Within r2SCAN+rVV10, RbCu₂ICl₂ [P2₁/m, no. 11] is found to have a hole effective mass at 2° from the c axis of 3.4 m_0 and a hole effective mass along the b axis of 5.8 m_0.
In₃VO₆ [R-3, no. 148] was studied in r2SCAN+U, where its basal-plane hole effective mass equals 3.4 m_0 and its m*h,∥c equals 3.1 m_0.
CuPd₂F₆ [C2/c, no. 15] was studied in r2SCAN+rVV10, where its hole effective mass along the b axis equals 2.7 m_0, its hole effective mass at 9° from the c axis equals 5.5 m_0 and its hole effective mass at 9° from the normal to the bc plane equals 21 m_0.
C₉H₁₂O₄ [P1, no. 1] was studied in r2SCAN+rVV10, where its effective mass of holes at 7° to the a-axis equals 6.7 m_0 and its hole effective mass mh* at 16° from the b* axis equals 23 m_0.
Within r2SCAN, AgNO3 [R-3c] is found to have a basal-plane hole effective mass of 3.0 m_0 and a m*h,∥c of 3.4 m_0.
BaAcO₂Br [I4mm, no. 107] was studied in r2SCAN+rVV10, where its basal-plane hole effective mass equals 1.6 m_0.
K2AgNpCl8 [P2/m] was studied in r2SCAN+rVV10, where its hole effective mass along the b axis equals 5.2 m_0, its effective mass of holes at 19° to the a-axis equals 15 m_0 and its effective hole mass along a direction tilted 19° from the normal to the a–b plane equals 22 m_0.
Tb₃YN₄ [Cmmm, no. 65] was studied in r2SCAN, where its m*h,∥c equals 0.48 m_0, its hole effective mass along the a axis equals 0.48 m_0 and its hole effective mass along the b axis equals 0.49 m_0.